Computed values

Ti4NiRh in P4/mmm
functional: DFT (r2SCAN)
mean Bader charge (Ni): -1.43 e
mean Bader charge (Rh): -1.60 e

TaNbB4 in Immm
functional: DFT (r2SCAN)
mean Bader charge (Ta): 1.55 e
mean Bader charge (Nb): 1.39 e
mean Bader charge (B): -0.74 e

RbPbMnBr5 (rubidium lead manganese bromide) in #15
functional: r2SCAN+U+rVV10
mean Bader charge (Rb): 0.87 e
mean Bader charge (Pb): 1.22 e
mean Bader charge (Mn): 1.32 e
mean Bader charge (Br): -0.68 e

Ta2NbIn in P4/mmm
functional: DFT (r2SCAN)
mean Bader charge (Ta): 0.23 e
mean Bader charge (Nb): 0.25 e
mean Bader charge (In): -0.70 e

Cs8As2Te in #71
functional: r2SCAN+rVV10
mean Bader charge (Cs): 0.65 e
mean Bader charge (As): -1.87 e
mean Bader charge (Te): -1.46 e

Sc-Zr-Co compound Sc2Zr2Co3 in #199
functional: DFT (r2SCAN)
mean Bader charge (Sc): 1.34 e
mean Bader charge (Zr): 1.26 e
mean Bader charge (Co): -1.73 e

C16H12I2 in #166
functional: r2SCAN+rVV10
mean Bader charge (C): -0.04 e
mean Bader charge (H): 0.06 e
mean Bader charge (I): -0.05 e

CaNi2Ge2 (calcium nickel germanide) in #139
functional: DFT (r2SCAN)
mean Bader charge (Ca): 1.41 e
mean Bader charge (Ni): -0.30 e
mean Bader charge (Ge): -0.41 e

Sc2MgSn3 in C2/c
functional: DFT (r2SCAN)
mean Bader charge (Sc): 1.39 e
mean Bader charge (Mg): 1.47 e
mean Bader charge (Sn): -1.42 e

Ta2NiSe6 in C2/m
functional: r2SCAN+rVV10
mean Bader charge (Ni): 0.35 e
mean Bader charge (Ta): 1.82 e
mean Bader charge (Se): -0.66 e

Mg-Zn-Ga compound MgZnGa4 in #47
functional: DFT (r2SCAN)
mean Bader charge (Mg): 1.53 e
mean Bader charge (Zn): 0.05 e
mean Bader charge (Ga): -0.40 e

Y2ScPd in P4/mmm
functional: DFT (r2SCAN)
mean Bader charge (Y): 1.14 e
mean Bader charge (Pd): -2.04 e

MgMnSiO5 in P-1
functional: r2SCAN+U
mean Bader charge (Mg): 1.78 e
mean Bader charge (Mn): 2.08 e
mean Bader charge (Si): 3.31 e
mean Bader charge (O): -1.43 e

C14 zirconium dialuminide in #194
functional: DFT (r2SCAN)
mean Bader charge (Zr): 0.96 e
mean Bader charge (Al): -0.48 e

La8PSe4S3 in R-3m
functional: r2SCAN+rVV10
mean Bader charge (La): 1.57 e
mean Bader charge (P): -1.94 e
mean Bader charge (Se): -1.46 e
mean Bader charge (S): -1.60 e

Sc-Ni-Zn compound Sc2Ni2Zn3 in #12
functional: DFT (r2SCAN)
mean Bader charge (Sc): 1.54 e
mean Bader charge (Ni): -1.08 e
mean Bader charge (Zn): -0.30 e

Ag2Sb (silver antimonide) in #12
functional: DFT (r2SCAN)
mean Bader charge (Ag): 0.01 e
mean Bader charge (Sb): -0.03 e

Rb2KCdF6 (rubidium potassium cadmium fluoride) in #14
functional: DFT (r2SCAN)
mean Bader charge (Rb): 0.91 e
mean Bader charge (K): 0.89 e
mean Bader charge (Cd): 1.63 e
mean Bader charge (F): -0.72 e

LaZrSb (lanthanum zirconium antimonide) in #129
functional: r2SCAN+rVV10
mean Bader charge (La): 1.17 e
mean Bader charge (Zr): 0.65 e
mean Bader charge (Sb): -1.82 e

YNiAuSi2 (yttrium nickel gold silicide) in #119
functional: DFT (r2SCAN)
mean Bader charge (Y): 1.74 e
mean Bader charge (Ni): -0.29 e
mean Bader charge (Au): -1.35 e
mean Bader charge (Si): -0.05 e

Ca-Rh compound Ca4Rh in #64
functional: r2SCAN+rVV10
mean Bader charge (Ca): 0.83 e
mean Bader charge (Rh): -3.30 e

Cs2IrH4F10 in P21/c
functional: DFT (r2SCAN)
mean Bader charge (Cs): 0.96 e
mean Bader charge (Ir): 2.16 e
mean Bader charge (H): 0.75 e
mean Bader charge (F): -0.71 e

C8H8N4O2S in #9
functional: r2SCAN+rVV10
mean Bader charge (C): 0.07 e
mean Bader charge (H): 0.17 e
mean Bader charge (O): -1.38 e
mean Bader charge (N): -0.45 e
mean Bader charge (S): 2.61 e

Bi6MgO16S2 in #5
functional: DFT (r2SCAN)
mean Bader charge (Bi): 1.97 e
mean Bader charge (Mg): 1.78 e
mean Bader charge (S): 4.06 e
mean Bader charge (O): -1.36 e

Mg2ICl3 in #164
functional: r2SCAN+rVV10
mean Bader charge (Mg): 1.73 e
mean Bader charge (I): -0.78 e
mean Bader charge (Cl): -0.89 e

Ca7H12I2 in #174
functional: DFT (r2SCAN)
mean Bader charge (Ca): 1.50 e
mean Bader charge (H): -0.74 e
mean Bader charge (I): -0.78 e

Ba3U2VO9 (barium uranium vanadium oxide) in #164
functional: r2SCAN+U
mean Bader charge (Ba): 1.59 e
mean Bader charge (U): 2.71 e
mean Bader charge (V): 1.64 e
mean Bader charge (O): -1.31 e

RuBrCl5 in #15
functional: r2SCAN+rVV10
mean Bader charge (Ru): 1.38 e
mean Bader charge (Br): 0.21 e
mean Bader charge (Cl): -0.32 e

Nd-Mg-Pt compound NdMgPt in #189
functional: DFT (r2SCAN)
mean Bader charge (Nd): 1.42 e
mean Bader charge (Mg): 1.40 e
mean Bader charge (Pt): -2.83 e

NiSc2SnO6 in R3
functional: r2SCAN+U
mean Bader charge (Ni): 1.34 e
mean Bader charge (Sc): 2.11 e
mean Bader charge (Sn): 2.51 e
mean Bader charge (O): -1.35 e

Eu2GeB2O8 in Pbcn
functional: DFT (r2SCAN)
mean Bader charge (Eu): 2.17 e
mean Bader charge (Ge): 2.47 e
mean Bader charge (B): 2.42 e
mean Bader charge (O): -1.46 e

Cs2BaCl4 (cesium barium chloride) in #55
functional: r2SCAN+rVV10
mean Bader charge (Cs): 0.86 e
mean Bader charge (Ba): 1.61 e
mean Bader charge (Cl): -0.83 e